- TiPt2Se3Te3 (P3m1), on the lattice of HfPt2Se3Te3: rVV10 lowest optical phonon at the zone centre (negative if imaginary) 21.82 cm⁻¹
- MgCuAl (Imma): EAM (force field) lowest optical phonon at the zone centre (negative if imaginary) 40.79 cm⁻¹
- Ti2ZnGe (I4/mmm): HSE12 lowest optical phonon at the zone centre (negative if imaginary) 180.2 cm⁻¹
- W8NbMo (P-1), -1.5% (001) biaxial strain: PBEsol lowest optical phonon at the zone centre (negative if imaginary) 138.8 cm⁻¹
- Sc3Se2S2 (C2/m), +2% (001) biaxial strain: PBEsol lowest optical phonon at the zone centre (negative if imaginary) 100.8 cm⁻¹
- In2Ga4P3As3 (P3m1): PBEsol lowest optical phonon at the zone centre (negative if imaginary) 35.06 cm⁻¹, mean lattice thermal conductivity at 300 K 17.11 W/(m K), lattice thermal conductivity across the c axis at 300 K 19.63 W/(m K), mean lattice thermal conductivity at 300 K with a single isotope of each element 17.35 W/(m K)
- Sr4ZnIn (P4/mmm): r2SCAN lowest optical phonon at the zone centre (negative if imaginary) 33.32 cm⁻¹
- Cu4As (I4/m), -1.2% [110] uniaxial strain: PET-OMAD-S (machine-learned potential) lowest optical phonon at the zone centre (negative if imaginary) 106.9 cm⁻¹
- ThOHI (R-3m): rVV10 lowest optical phonon at the zone centre (negative if imaginary) 47.64 cm⁻¹
- ScPtCo4 (F-43m): PBEsol lowest optical phonon at the zone centre (negative if imaginary) 113.2 cm⁻¹
- InGaAlAs3 (Cc): r2SCAN lowest optical phonon at the zone centre (negative if imaginary) 55.65 cm⁻¹
- chalcopyrite AgGaSe2: PBEsol lowest optical phonon at the zone centre (negative if imaginary) 24.77 cm⁻¹
- MgLi5 (P-62m): r2SCAN lowest optical phonon at the zone centre (negative if imaginary) 123.3 cm⁻¹
- SrCa3Mg4 (P4/mmm): PET-OMat-S (machine-learned potential) lowest optical phonon at the zone centre (negative if imaginary) 49.90 cm⁻¹
- Be2CdZnSe2S2 (C2): r2SCAN lowest optical phonon at the zone centre (negative if imaginary) 90.33 cm⁻¹, mean electronic relative permittivity 5.678, long-wavelength refractive index (mean over directions) 2.383
- TiNb2Al9 (Fmmm), at 10 GPa: HSE06 lowest optical phonon at the zone centre (negative if imaginary) 141.5 cm⁻¹
- ReAlPb (I4mm): LDA lowest optical phonon at the zone centre (negative if imaginary) 104.5 cm⁻¹
- Sc4Pd3PtBi4 (P-43m): PET-OMat-S (machine-learned potential) lowest optical phonon at the zone centre (negative if imaginary) 68.79 cm⁻¹
- BaSrLa4Zn2O10 (I422): r2SCAN lowest optical phonon at the zone centre (negative if imaginary) 46.25 cm⁻¹, mean electronic relative permittivity 4.398, long-wavelength refractive index (mean over directions) 2.097, birefringence (extraordinary less ordinary index) -0.037
- RbNaMgO2 (C2/c), +1.5% (001) biaxial strain: r²SCAN+D3(BJ) lowest optical phonon at the zone centre (negative if imaginary) 59.84 cm⁻¹, mean electronic relative permittivity 2.832, long-wavelength refractive index (mean over directions) 1.683
- Ti2ZrC (P63/mmc): PBEsol lowest optical phonon at the zone centre (negative if imaginary) 20.86 cm⁻¹
- BiSBr (P21/m), +1.6% biaxial strain in the (100) plane: HSE06+D3 lowest optical phonon at the zone centre (negative if imaginary) 38.16 cm⁻¹
- Ti2Se (P63/mmc), keeping the Ti2Te lattice: PET-OMAD-S (machine-learned potential) lowest optical phonon at the zone centre (negative if imaginary) 78.72 cm⁻¹
- Cd2GeSiAs4 (I-4): PBEsol lowest optical phonon at the zone centre (negative if imaginary) 43.04 cm⁻¹, mean lattice thermal conductivity at 300 K 6.309 W/(m K), lattice thermal conductivity across the c axis at 300 K 6.524 W/(m K), lattice thermal conductivity along the c axis at 300 K 5.880 W/(m K), mean lattice thermal conductivity at 300 K with a single isotope of each element 6.388 W/(m K)